First-principles data

r2SCAN+rVV10 gives a (210)-oriented surface of cubic Ba4TiP4 (space group #218) (outermost layer P (out of Ba5P2), subsurface Ba, P, Ba2P (out of Ba5P), Ti, 4 Ba (out of Ba5P) and P, from the bulk band edges) a surface ionization potential (IP) of 3.4 eV. r2SCAN gives orthorhombic Y6Ir5Ag (space group #71) a bulk modulus B of 126 GPa. r2SCAN predicts that cubic Cs2NaNdF6 (space group #225) (remark: 4f levels left out) has a distance to the convex hull of 15 meV per atom and a density of 4.69 g/cm3. r2SCAN+rVV10 predicts that monoclinic Y4AgTe2Se (space group #10) has a distance between the nearest silver and yttrium atoms of 2.90 Å, a distance between the nearest yttrium and selenium atoms of 2.91 Å and a distance between the nearest yttrium and tellurium atoms of 3.09 Å. r2SCAN+rVV10 predicts that rhombohedral InSnSbSe (space group #160) has an antimony electric field gradient (V_zz) of -10.8 ×10²¹ V/m², a Sb quadrupolar asymmetry parameter η_Q of 0.00, an unsigned quadrupole coupling constant (QCC) of Sb of 142 MHz, a highest Sb NQR frequency of 42.5 MHz, a selenium electric field gradient (V_zz) of -2.29 ×10²¹ V/m² and a Se quadrupolar asymmetry parameter η_Q of 0.00. r2SCAN predicts that rhombohedral LaAgO2 (space group #166) has a centre of the most intense infrared absorption band of 268 cm⁻¹, a band strength A of the most intense IR absorption of 1539 km/mol, a total integrated IR intensity of 2442 km/mol and a highest longitudinal-optic (LO) polar mode frequency of 614 cm⁻¹. r2SCAN gives Mg3In2S6 (space group R3) a volume per atom of 25 Å3/atom. r2SCAN gives cubic KSbO3 (space group #201) a distance to the convex hull of 0.0 meV per atom, an atomisation energy per atom of 4.17 eV/atom, a density of 4.68 g/cm3 and a formation energy with SOC of -1.778 eV/atom. HSE06 gives diamond cubic Si a calculated E_gap of 1.1 eV. Experimentally, it has a band gap of 1.11 eV (cubic). HSE06 predicts that Zn_Ga–Zr_Ga in beta-Ga2O3 (space group #12) has a binding energy of the complex (Fermi level at the host's own trapped hole's level, energy released on pairing) of -0.25 eV, a binding energy of the complex (Fermi level in the middle of the gap, energy released on pairing) of 0.56 eV, a binding energy of the complex (Fermi level at the conduction band minimum, energy released on pairing) of 0.56 eV and a binding energy of the complex (neutral defects, energy released on pairing) of 3.76 eV. r2SCAN with HSE06 band edges predicts that Sb on Ge's site in BeGeN2 (space group Pna21) (remark: further charges may be stable) has a charge-state transition level (1+/1-) referenced to the VBM of 3.72 eV and a charge-state transition level (1+/1-) under the CBM of 1.31 eV. HSE06 gives orthorhombic VOF3 (space group #29) a calculated E_g (direct) of 5.03 eV and a calculated E_g (with SOC) of 5.03 eV. r2SCAN predicts that a (0001)-oriented surface of 3R-ZrCl2 (space group #160) has a surface energy of 0.0 J m⁻². r2SCAN gives trigonal Ti3NbC2As2 (space group #156) a distance between the nearest titanium and carbon atoms of 2.17 Å, a distance between the nearest niobium and carbon atoms of 2.23 Å and a distance between the nearest titanium and arsenic atoms of 2.60 Å. r2SCAN gives DyCoC (space group P42/mmc) a Bader volume averaged over Dy sites of 15.5 Å^3, a Bader volume averaged over Co sites of 16.6 Å^3 and a Bader volume averaged over C sites of 13.3 Å^3. r2SCAN gives Dy3InN (space group Pm-3m) a shear modulus of 71.6 GPa, a Young's modulus (Y) of 172 GPa, a Poisson's ratio ν of 0.20, a density of 9.30 g/cm3, a bulk modulus of 95.6 GPa and a Ranganathan–Ostoja-Starzewski anisotropy index of 0.01. WC gives HfZrRu2P2 (space group P-4m2) a density of states N(E) averaged over approximately E_F ± 0.2 eV of 1.170 states/eV per atom. HSE06 predicts that Cd_Ga–Mn_Ga in wurtzite GaN (remark: shallow levels aren't counted) has a maximum stable charge of 1 e and a lowest stable charge state of -2 e. r2SCAN+rVV10 gives orthorhombic Sr6RhPt (space group #38) a calculated E_g (with SOC) of 0.00 eV. r2SCAN gives tetragonal NbNiIrAl (space group #119) a formation energy per atom of -0.6 eV/atom. r2SCAN gives Pb3Sb4O9 (space group R3) (temperature: 300) a lattice thermal conductivity along the c axis at room temperature (BTE, r2SCAN) of 0.62 W/(m·K). r2SCAN predicts that Cu2MgGeSe4 (space group I-42m) (remark: signs depend on the cell's orientation) has a piezoelectric constant d14 of -1.9 pC/N and a piezoelectric constant d36 of -2.0 pC/N. r2SCAN+rVV10 predicts that beta-GaS (space group P63/mmc) has a formation energy per atom of -0.8 eV/atom. In the lab, it shows a formation enthalpy of -46.4 kcal/mol (298 K, combustion calorimetry). r2SCAN predicts that TiVGaC (space group P63mc) has a density of 5.96 g/cm3, a decomposition energy (negative if stable) of -6 meV per atom, an atomisation energy per atom of 5.68 eV/atom and a DOS at E_F of 0.38 per eV per atom. r2SCAN shifted to the HSE06 gap predicts that hexagonal CaPtO3 (space group #182) has a refractive index in the long-wavelength limit of 2.15, an electronic part of the relative permittivity (ε_el) of 4.61, a real refractive index (589 nm) of 2.21, a birefringence Δn at long wavelengths of 0.285, a birefringence (λ = 589 nm) of 0.311 and a ν_d of 24. HSE06 predicts that monoclinic Ag2Te2S (space group #12) has a calculated E_g (with SOC) of 0.00 eV. r2SCAN gives orthorhombic Ti2TaNb (space group #63) an unsigned quadrupole coupling constant (QCC) of Ta of 119 MHz, a highest Ta NQR frequency of 25.3 MHz, a niobium electric field gradient (V_zz) of 4.23 ×10²¹ V/m², a Nb quadrupolar asymmetry parameter η_Q of 0.79, an unsigned quadrupole coupling constant (QCC) of Nb of 32.7 MHz and a highest Nb NQR frequency of 5.17 MHz. r2SCAN+rVV10 gives cubic Rb2Ge2O3 (space group #199) a calculated E_gap of 2.0 eV. r2SCAN+rVV10 gives Rh(111) on CaF2(111) (fluorite structure) (remark: this method failed a lab check: a work of adhesion's change between two substrates) an interface separation energy of 0.57 J m⁻², a work of adhesion (capped at twice the metal surface energy) of 0.57 J m⁻² and a Young's contact angle of 142 deg. r2SCAN+rVV10 predicts that Ba4BiBr3 (space group Cmmm) has a bismuth electric field gradient (V_zz) of -9.59 ×10²¹ V/m², a Bi quadrupolar asymmetry parameter η_Q of 0.15, an unsigned quadrupole coupling constant (QCC) of Bi of 97.9 MHz and a highest Bi NQR frequency of 16.3 MHz. r2SCAN gives HfTi2InC (space group P4/mmm) a colour parameter L* of 76, a redness (a*) of -1, a CIELAB b* of -6 and a metric chroma C*_ab of 6. r2SCAN gives HfCoIn (space group Cmcm) a stiffness matrix element C11 of 188 GPa, a stiffness matrix element C12 of 45.8 GPa, a stiffness matrix element C13 of 90.4 GPa, a stiffness matrix element C22 of 155 GPa, a stiffness matrix element C23 of 65.6 GPa and a stiffness matrix element C33 of 168 GPa.